{"compound": "VAl₂O₅", "space_group": "Cmcm, #63", "method": "spin-polarised G0W0 from HSE06 (with r2SCAN+U's spin-orbit coupling added)", "CBM spin splitting (G0W0+SOC, HSE06 starting point) [eV]": 0.68, "G0W0(HSE06) quasiparticle gap including SOC [eV]": 2.82, "HSE06+G0W0+SOC energy of the lowest empty d level relative to the conduction band minimum [eV]": 0.00}
{"compound": "Ga₃₆AsN₃₅(101̄0)", "space_group": "P3m1, #156", "method": "r2SCAN", "surface energy γ [J/m²]": 1.56}
{"compound": "NASICON-type CaZr₄P₆O₂₄(011̄2)", "system": "P-terminated, with O beneath, from the bulk band edges", "method": "HSE06", "CBM depth below vacuum [eV]": 3.48}
{"compound": "GaRuHf", "space_group": "P6̄2m, #189", "method": "r2SCAN", "Fermi-level DOS projected onto Hf 5d orbitals (per eV per Hf atom)": 0.45, "Fermi-level DOS projected onto Ru 4d orbitals (per eV per Ru atom)": 0.22, "Fermi-level DOS projected onto Ga 4s orbitals (per eV per Ga atom)": 0.015, "Fermi-level DOS projected onto Ga 4p orbitals (per eV per Ga atom)": 0.091}
{"compound": "amorphous Fe74Si13B9Zr2Co1Cu1", "method": "r2SCAN", "remark": "a learned potential made the glass", "vibrational specific heat (harmonic, T = 100 K) [J/g·K]": 0.240, "vibrational specific heat (harmonic, T = 150 K) [J/g·K]": 0.336, "vibrational specific heat (harmonic, T = 200 K) [J/g·K]": 0.392, "vibrational specific heat (harmonic, T = 250 K) [J/g·K]": 0.425, "vibrational specific heat (harmonic, T = 300 K) [J/g·K]": 0.447, "vibrational specific heat (harmonic, T = 400 K) [J/g·K]": 0.470}
{"compound": "HfSiO₄ glass", "system": "point defect As_Hf, mean of the individual site values", "method": "HSE06", "remark": "this method failed its lab check; a learned potential made the glass", "(0/+) thermodynamic transition level above the valence band edge [eV]": 2.80, "(0/+) thermodynamic transition level below the conduction band edge [eV]": 3.13, "(−/0) thermodynamic transition level above the valence band edge [eV]": 1.84, "(−/0) thermodynamic transition level below the conduction band edge [eV]": 4.10, "(−/+) thermodynamic transition level above the valence band edge [eV]": 2.32, "(−/+) thermodynamic transition level below the conduction band edge [eV]": 3.62}
{"compound": "UNiBiO₆", "space_group": "P3̄, #147", "method": "r2SCAN+U", "average spin moment ms per Ni site including the moments it induces [μ_B]": 2}
{"compound": "Sc2Te2Se", "space_group": "Cc", "system": "+1.5% shear strain between [010] and [001]", "method": "HSE06", "lowest optical phonon frequency at Γ (imaginary shown as negative) [cm⁻¹]": 59.76}